Calculated properties

## CsErZnSe3 (Cmcm)
r2SCAN+rVV10 and r2SCAN results
electron polaron coupling constant α: 2.09
e⁻ polaron binding energy: 45 meV
electron effective mass including polaronic renormalisation: 0.91 m₀
hole polaron coupling constant (Froehlich alpha): 2.23
E_bind of the hole polaron: 48 meV
effective mass of the hole polaron: 1.1 m₀

## La2Mo2O9 (P1, #1)
r2SCAN meta-GGA results
electron polaron coupling constant α: 7.90
effective longitudinal optical phonon frequency: 51 meV

## BaAgSF (P4/nmm, #129)
r2SCAN meta-GGA results
electron polaron coupling constant α: 2.11
e⁻ polaron binding energy: 65 meV
electron effective mass including polaronic renormalisation: 0.62 m₀
hole polaron coupling constant (Froehlich alpha): 4.09
E_bind of the hole polaron: 134 meV
effective longitudinal optical phonon frequency: 30 meV

## Ti2O(PO4)2·2H2O (P-1, #2)
r2SCAN meta-GGA results
electron polaron coupling constant α: 8.11
hole polaron coupling constant (Froehlich alpha): 5.10
E_bind of the hole polaron: 483 meV
effective longitudinal optical phonon frequency: 88 meV

## Mg2Sn3O8 (P63mc, #186)
r2SCAN meta-GGA results
electron polaron coupling constant α: 1.34
e⁻ polaron binding energy: 99 meV
electron effective mass including polaronic renormalisation: 0.39 m₀
hole polaron coupling constant (Froehlich alpha): 5.18
E_bind of the hole polaron: 413 meV
effective longitudinal optical phonon frequency: 73 meV

## SrGaO(BO3) (Pccn)
r2SCAN meta-GGA results
electron polaron coupling constant α: 2.94
e⁻ polaron binding energy: 153 meV
electron effective mass including polaronic renormalisation: 0.95 m₀
hole polaron coupling constant (Froehlich alpha): 10.2
effective longitudinal optical phonon frequency: 50 meV

## LiPr2(CN2)2F3 (C2/c, #15)
r2SCAN meta-GGA results
electron polaron coupling constant α: 3.69
e⁻ polaron binding energy: 207 meV
electron effective mass including polaronic renormalisation: 3.2 m₀
effective longitudinal optical phonon frequency: 53 meV

## CsLuCdTe3 (Cmcm, #63)
r2SCAN+rVV10 and r2SCAN results
electron polaron coupling constant α: 1.71
e⁻ polaron binding energy: 27 meV
electron effective mass including polaronic renormalisation: 0.63 m₀
hole polaron coupling constant (Froehlich alpha): 1.66
E_bind of the hole polaron: 26 meV
effective mass of the hole polaron: 0.59 m₀

## BaBiO2I (Cmcm, #63)
r2SCAN meta-GGA results
electron polaron coupling constant α: 2.72
e⁻ polaron binding energy: 93 meV
electron effective mass including polaronic renormalisation: 1.4 m₀
hole polaron coupling constant (Froehlich alpha): 5.78
effective longitudinal optical phonon frequency: 35 meV

## LaAlO3 (Cmcm)
r2SCAN meta-GGA results
electron polaron coupling constant α: 2.54
e⁻ polaron binding energy: 152 meV
electron effective mass including polaronic renormalisation: 0.86 m₀
hole polaron coupling constant (Froehlich alpha): 7.22
effective longitudinal optical phonon frequency: 58 meV

## PrIn2Cl5 (Pnma)
r2SCAN+rVV10 and r2SCAN results
electron polaron coupling constant α: 4.28
e⁻ polaron binding energy: 91 meV
electron effective mass including polaronic renormalisation: 2.1 m₀
hole polaron coupling constant (Froehlich alpha): 3.88
E_bind of the hole polaron: 82 meV
effective mass of the hole polaron: 1.6 m₀

## MgHfO3 (R-3)
r2SCAN meta-GGA results
electron polaron coupling constant α: 4.79
e⁻ polaron binding energy: 413 meV
effective longitudinal optical phonon frequency: 81 meV

## Ba2Ca2BiPO (I4mm, #107)
r2SCAN+rVV10 and r2SCAN results
electron polaron coupling constant α: 0.884
e⁻ polaron binding energy: 24 meV
electron effective mass including polaronic renormalisation: 0.24 m₀
hole polaron coupling constant (Froehlich alpha): 1.12
E_bind of the hole polaron: 31 meV
effective mass of the hole polaron: 0.41 m₀

## C12H12N10O10S2Zn (P-1)
r2SCAN+rVV10 and r2SCAN results
electron polaron coupling constant α: 5.80
effective longitudinal optical phonon frequency: 41 meV

## Na3LiP2O7 (C2221, #20)
r2SCAN meta-GGA results
electron polaron coupling constant α: 3.91
e⁻ polaron binding energy: 196 meV
electron effective mass including polaronic renormalisation: 1.3 m₀
hole polaron coupling constant (Froehlich alpha): 14.6
effective longitudinal optical phonon frequency: 47 meV

## CaScO(BO3) (Pnma, #62)
r2SCAN meta-GGA results
electron polaron coupling constant α: 5.65
hole polaron coupling constant (Froehlich alpha): 5.83
effective longitudinal optical phonon frequency: 69 meV

## ordered Cd0.5Zn0.5O (Pmn21, #31)
r2SCAN meta-GGA results
electron polaron coupling constant α: 0.341
e⁻ polaron binding energy: 20 meV
hole polaron coupling constant (Froehlich alpha): 1.42
E_bind of the hole polaron: 86 meV
effective mass of the hole polaron: 2.1 m₀

## InAl2N3 (Cc, #9)
r2SCAN meta-GGA results
electron polaron coupling constant α: 0.553
e⁻ polaron binding energy: 51 meV
electron effective mass including polaronic renormalisation: 0.28 m₀
hole polaron coupling constant (Froehlich alpha): 1.72
E_bind of the hole polaron: 161 meV
effective mass of the hole polaron: 2.7 m₀

## α-GeTe (R3m, #160)
r2SCAN+rVV10 and r2SCAN results
electron polaron coupling constant α: 0.180
e⁻ polaron binding energy: 3.4 meV
electron effective mass including polaronic renormalisation: 0.16 m₀
hole polaron coupling constant (Froehlich alpha): 0.163
E_bind of the hole polaron: 3.0 meV
effective mass of the hole polaron: 0.16 m₀

## As2Se3 (P-1, #2)
r2SCAN+rVV10 and r2SCAN results
electron polaron coupling constant α: 0.438
e⁻ polaron binding energy: 9.7 meV
electron effective mass including polaronic renormalisation: 0.61 m₀
hole polaron coupling constant (Froehlich alpha): 0.577
E_bind of the hole polaron: 13 meV
effective mass of the hole polaron: 1.1 m₀

## Ba2TiSi2O8 (P4bm, #100)
r2SCAN meta-GGA results
electron polaron coupling constant α: 10.1
hole polaron coupling constant (Froehlich alpha): 8.12
effective longitudinal optical phonon frequency: 43 meV

## Sr2LaTaO6 (P21/c, #14)
r2SCAN meta-GGA results
electron polaron coupling constant α: 3.02
e⁻ polaron binding energy: 207 meV
electron effective mass including polaronic renormalisation: 1.7 m₀
effective longitudinal optical phonon frequency: 66 meV

## Ca4NiO6 (R-3c, #167)
r2SCAN+U results
electron polaron coupling constant α: 3.33
e⁻ polaron binding energy: 204 meV
hole polaron coupling constant (Froehlich alpha): 5.12
E_bind of the hole polaron: 320 meV
effective longitudinal optical phonon frequency: 58 meV

## Ba3Sc2O6 (I4/mmm, #139)
r2SCAN meta-GGA results
electron polaron coupling constant α: 3.96
e⁻ polaron binding energy: 231 meV
hole polaron coupling constant (Froehlich alpha): 4.29
E_bind of the hole polaron: 254 meV
effective longitudinal optical phonon frequency: 57 meV